Computed values

According to PW91, silicon-I has a unit-cell volume of 163.6 Å³ and a number of atoms in the cell of 8. According to LDA, ruthenium cobalt platinum silicide (RuCoPt2Si8) (P2/m, #10) has a unit-cell volume (12 atoms) of 173.7 Å³. At the PBEsol level, Pd2Cd3HgAl2 intermetallic (Pm, #6) shows a unit-cell volume of 147.0 Å³, a number of formula units Z of 1 and a volume per atom of 18.38 Å³. At the LDA level, Sc2S2Te (Immm, #71) shows a unit-cell volume of 232.8 Å³ and a number of atoms in the cell of 10. At the r2SCAN level, Pt3Sn4Se4 (P1) shows a unit-cell volume (Z = 4) of 1002 Å³ and a volume per atom of 22.78 Å³. At the r2SCAN+D4 level, alpha-nitrogen dioxide shows a unit-cell volume of 455.8 Å³ and a number of atoms in the cell of 36. According to PET-MAD-S 1.6+D3(BJ) (machine-learned potential), CdZn2S3 (Imm2) has a unit-cell volume of 251.8 Å³ and a number of formula units Z of 2. At the r2SCAN level, Nb4InC2Bi (P-6m2, #187) shows a unit-cell volume (8 atoms) of 130.5 Å³. According to PBEsol, gallium aluminum antimonide (Ga2AlSb3) (I-4m2, #119) has a unit-cell volume of 344.1 Å³ and a number of formula units Z of 2. At the r2SCAN+U level, yttrium iron aluminum oxide (Y3Fe2Al3O12) (Ia-3d, #230) shows a unit-cell volume (160 atoms) of 1814 Å³. According to revPBE, indium aluminum nitride (InAlN2) (P3m1, #156) has a unit-cell volume of 54.18 Å³ and a number of formula units Z of 1. According to SevenNet-l3i5 (machine-learned potential), silver tantalum niobium oxide (Ag2TaNbO6) (C2, #5) has a unit-cell volume of 338.4 Å³ and a number of formula units Z of 2.